Computed values

When Ni2ZnAl in P4/mmm, No. 123 is calculated with DFT (r2SCAN), the DOS(EF) is 0.48 per eV per atom. When Ag3Au2Zn in Cmmm is calculated with DFT (r2SCAN), the DOS(EF) is 0.27 per eV per atom.